DFT results

* sulvanite Cu$_3$NbSe$_4$ [P$\bar{4}$3m]: DFT-PBEsol shear modulus (Hill average) 24.77 GPa, Young's modulus (Hill average) 61.41 GPa, elastic constant C11 85.73 GPa, elastic constant C12 16.15 GPa, elastic constant C44 19.67 GPa
* MgO, at 9 GPa: DFT-PBEsol shear modulus (Hill average) 144.7 GPa, Young's modulus (Hill average) 347.5 GPa, elastic constant C11 371.7 GPa, elastic constant C12 104.5 GPa, elastic constant C44 152.6 GPa [expt.: MgO (Fm-3m) at ambient pressure: shear modulus 128 GPa, Young's modulus 332 GPa (Kodak Irtran 5), C11 297.08 GPa (single crystal, 298 K), C12 95.36 GPa (single crystal, 298 K), C44 155 GPa]